First-principles data

We ran r²SCAN+rVV10 on HfSe5Sr2Zn (Cmc21) and found that its field gradient Vzz (Zn) is 7.59 ×10²¹ V/m², its field gradient's asymmetry (Zn) is 0.43, its quadrupole coupling size (Zn) is 22.4 MHz, its highest NQR line (Zn) is 6.50 MHz, its field gradient Vzz (Hf) is -13.5 ×10²¹ V/m² and its field gradient's asymmetry (Hf) is 0.26.
We ran r2SCAN on FO3Ra2Sc (I4mm) and found that its field gradient Vzz (Sc) is 3.84 ×10²¹ V/m², its field gradient's asymmetry (Sc) is 0.00, its quadrupole coupling size (Sc) is 20.5 MHz, its highest NQR line (Sc) is 4.38 MHz, its field gradient Vzz (F) is 0.47 ×10²¹ V/m² and its field gradient's asymmetry (F) is 0.00.
We ran r2SCAN on CaPdSi2Zn (I-4m2) and found that its field gradient Vzz (Ca) is 0.51 ×10²¹ V/m², its field gradient's asymmetry (Ca) is 0.00, its quadrupole coupling size (Ca) is 0.499 MHz, its highest NQR line (Ca) is 0.107 MHz, its field gradient Vzz (Pd) is -1.41 ×10²¹ V/m² and its field gradient's asymmetry (Pd) is 0.00.
When BaSrZn2O2Se2 (P3m1) is calculated with r2SCAN, the field gradient Vzz (Ba) is 9.87 ×10²¹ V/m², the field gradient's asymmetry (Ba) is 0.00, the quadrupole coupling size (Ba) is 56.3 MHz, the highest NQR line (Ba) is 28.2 MHz, the field gradient Vzz (Sr) is 9.81 ×10²¹ V/m² and the field gradient's asymmetry (Sr) is 0.00.
When AuCoTa (I4mm) is calculated with r2SCAN, the field gradient Vzz (Ta) is 7.36 ×10²¹ V/m², the field gradient's asymmetry (Ta) is 0.56, the quadrupole coupling size (Ta) is 564 MHz, the highest NQR line (Ta) is 117 MHz, the field gradient Vzz (Co) is -6.80 ×10²¹ V/m² and the field gradient's asymmetry (Co) is 0.23.
When RhSc2Zn3 (R-3m) is calculated with r2SCAN, the field gradient Vzz (Zn) is -4.18 ×10²¹ V/m², the field gradient's asymmetry (Zn) is 0.34, the quadrupole coupling size (Zn) is 12.3 MHz and the highest NQR line (Zn) is 3.62 MHz.
We ran r2SCAN on Ag5SnZn (P4/mmm) and found that its field gradient Vzz (Zn) is 0.97 ×10²¹ V/m², its field gradient's asymmetry (Zn) is 0.00, its quadrupole coupling size (Zn) is 2.85 MHz, its highest NQR line (Zn) is 0.854 MHz, its field gradient Vzz (Sn) is -3.71 ×10²¹ V/m² and its field gradient's asymmetry (Sn) is 0.00.
We ran r2SCAN on Ag2F5Rh (Cmcm) and found that its field gradient Vzz (Ag) is 6.67 ×10²¹ V/m², its field gradient's asymmetry (Ag) is 0.48, its field gradient Vzz (Rh) is 9.91 ×10²¹ V/m² and its field gradient's asymmetry (Rh) is 0.06.
We ran r2SCAN on Mo3CrB4 (Imm2) and found that its field gradient Vzz (Cr) is -2.10 ×10²¹ V/m², its field gradient's asymmetry (Cr) is 0.43, its quadrupole coupling size (Cr) is 7.61 MHz and its highest NQR line (Cr) is 3.92 MHz.
We ran r2SCAN on SrTi(PO4)2 (C2/c) and found that its field gradient Vzz (Sr) is -3.41 ×10²¹ V/m², its field gradient's asymmetry (Sr) is 0.59, its quadrupole coupling size (Sr) is 25.1 MHz, its highest NQR line (Sr) is 4.07 MHz, its field gradient Vzz (Ti) is -5.12 ×10²¹ V/m² and its field gradient's asymmetry (Ti) is 0.09.
When K2Ge3Cl8 (C2/m) is calculated with r²SCAN+rVV10, the field gradient Vzz (K) is -1.27 ×10²¹ V/m², the field gradient's asymmetry (K) is 0.31, the quadrupole coupling size (K) is 1.86 MHz and the highest NQR line (K) is 0.943 MHz.
We ran r2SCAN on CaPd5Y4 (P4/mmm) and found that its field gradient Vzz (Ca) is -0.61 ×10²¹ V/m², its field gradient's asymmetry (Ca) is 0.00, its quadrupole coupling size (Ca) is 0.604 MHz and its highest NQR line (Ca) is 0.129 MHz.
We ran r2SCAN on Ca3OSe2 (C2/c) and found that its field gradient Vzz (O) is -0.67 ×10²¹ V/m², its field gradient's asymmetry (O) is 0.57, its quadrupole coupling size (O) is 0.414 MHz and its highest NQR line (O) is 0.118 MHz.
We ran r²SCAN+U on Mn4NiO8 (C2/m) and found that its field gradient Vzz (Ni) is 2.39 ×10²¹ V/m², its field gradient's asymmetry (Ni) is 0.71, its quadrupole coupling size (Ni) is 9.34 MHz and its highest NQR line (Ni) is 5.05 MHz.
We ran r2SCAN on Ba5In3Ga2Sn (P-6m2) and found that its field gradient Vzz (In) is -6.95 ×10²¹ V/m², its field gradient's asymmetry (In) is 0.66, its quadrupole coupling size (In) is 130 MHz, its highest NQR line (In) is 20.9 MHz, its field gradient Vzz (Ga) is -1.89 ×10²¹ V/m² and its field gradient's asymmetry (Ga) is 0.00.
When CoCsHoSe3 (Cmcm) is calculated with r²SCAN+rVV10, the field gradient Vzz (Cs) is 6.08 ×10²¹ V/m², the field gradient's asymmetry (Cs) is 0.62, the quadrupole coupling size (Cs) is 0.504 MHz, the highest NQR line (Cs) is 0.104 MHz, the field gradient Vzz (Co) is -1.32 ×10²¹ V/m² and the field gradient's asymmetry (Co) is 0.95.